DFT results

Calculations on monoclinic Nb₂Br₇Cl (space group No. 8) with r²SCAN+D3(BJ)-ATM yield a unit cell volume (20 atoms) of 577.8 Å³.
Calculations on orthorhombic Mn₂C (space group No. 58) with r²SCAN yield a unit cell volume of 63.36 Å³ and a number of atoms in the cell of 6.
Calculations on trigonal Ga₄GeTe₇ (space group No. 164) with rev-vdW-DF2 yield a unit cell volume (12 atoms) of 323.2 Å³.
With GGA-PBE, we obtain for hexagonal LiThB (space group No. 189) a unit cell volume (Z = 3) of 155.8 Å³.
Calculations on MgCrO4 (space group I41/amd) with MACE-MPA-0 (machine-learned potential) yield a unit cell volume of 288.1 Å³ and a number of formula units Z of 4.
Calculations on monoclinic NiSc₂Se₅ (space group No. 11) with r²SCAN+rVV10 yield a unit cell volume of 720.3 Å³ and a number of formula units Z of 4.
With r²SCAN, we obtain for BaHSCl (space group P63mc) a unit cell volume (Z = 2) of 211.0 Å³.
With r²SCAN+rVV10, we obtain for orthorhombic SrPdAsP (space group No. 38) a unit cell volume of 362.6 Å³ and a number of atoms in the cell of 16.
Calculations on monoclinic manganese(III) arsenate (space group No. 14) with r²SCAN+U yield a unit cell volume (24 atoms) of 289.0 Å³.
With PBE+D3, we obtain for triclinic dipotassium tetraborate (space group No. 2) a unit cell volume (Z = 4) of 626.6 Å³.
Calculations on hexagonal BaReO₃ (space group No. 194) with GGA-PBE yield a unit cell volume (10 atoms) of 154.4 Å³.
Calculations on orthorhombic SiS2 (space group Ibam) with r²SCAN+rVV10 yield a unit cell volume (12 atoms) of 292.0 Å³.
With r²SCAN+rVV10, we obtain for Ba5SiAt4 (space group I4/m) a unit cell volume of 890.2 Å³ and a number of atoms in the cell of 20.
With GGA-PBE, we obtain for trigonal Na₂CoGaO₄ (space group No. 164) a unit cell volume of 81.86 Å³ and a number of atoms in the cell of 8.
Calculations on rhombohedral HfVCN (space group No. 160) with PET-OMat-S (machine-learned potential) yield a unit cell volume (hexagonal axes) of 126.6 Å³, a number of formula units Z of 3 and a volume per atom of 10.55 Å³.
Calculations on B1 strontium monoxide with r²SCAN+rVV10 yield a unit cell volume of 135.8 Å³, a number of formula units Z of 4 and a volume per atom of 16.98 Å³.
Calculations on Na2LiCa6N3Se3 (space group C2/m) with GGA-PBEsol yield a unit cell volume of 582.8 Å³ and a number of atoms in the cell of 30.
With GGA-PBEsol, we obtain for tetragonal Co₂Pd₂Cu (space group No. 107) a unit cell volume (10 atoms) of 123.4 Å³.
With GGA-PBE, we obtain for ammonium chloride phase III a unit cell volume of 58.56 Å³ and a number of atoms in the cell of 6.
Calculations on hexagonal Ti₄In₃ (space group No. 191) with GGA-PBEsol yield a unit cell volume of 129.8 Å³ and a number of formula units Z of 1.
With HSE, we obtain for hexagonal Fe₃Sn (space group No. 194) (remark: doubtful) a unit cell volume (Z = 2) of 118.4 Å³.
With r²SCAN+SOC, we obtain for Pt3In (space group Cmmm) a unit cell volume (Z = 2) of 130.4 Å³ and a volume per atom of 16.30 Å³.
With r²SCAN, we obtain for rhombohedral VAl (space group No. 166) a unit cell volume (hexagonal axes, Z = 3) of 86.30 Å³.
With GGA-PBE, we obtain for SnSi5C6 (space group Pm) a unit cell volume (12 atoms) of 137.1 Å³.
Calculations on monoclinic InBN₂ (space group No. 12) with rev-vdW-DF2 yield a unit cell volume (16 atoms) of 178.9 Å³ and a volume per atom of 11.18 Å³.
With GGA-PBEsol, we obtain for monoclinic Ge₆SSe₂Te₃ (space group No. 12) a unit cell volume (24 atoms) of 554.5 Å³.
Calculations on monoclinic TiV₂Se₆ (space group No. 12) with r²SCAN+rVV10 yield a unit cell volume of 387.0 Å³, a number of formula units Z of 2 and a volume per atom of 21.50 Å³.
With SevenNet-l3i5 (machine-learned potential), we obtain for orthorhombic Sc₃Hf₂TaPt₆ (space group No. 65) a unit cell volume of 441.2 Å³, a number of atoms in the cell of 24 and a volume per atom of 18.38 Å³.
Calculations on cubic radium diiodide (space group No. 225) with r²SCAN+rVV10 yield a unit cell volume of 596.3 Å³ and a number of formula units Z of 4.
Calculations on Ti2Co3Ni2Al3 (space group P4mm) with r²SCAN yield a unit cell volume of 123.4 Å³, a number of formula units Z of 1 and a volume per atom of 12.34 Å³.
Calculations on trigonal In₅AlP₄As₂ (space group No. 156) with SevenNet-l3i5 (machine-learned potential) yield a unit cell volume (Z = 1) of 317.8 Å³ and a volume per atom of 26.49 Å³.
Calculations on trigonal Pt₄Te₇S (space group No. 156) with r²SCAN+D3(BJ) yield a unit cell volume of 289.1 Å³ and a number of formula units Z of 1.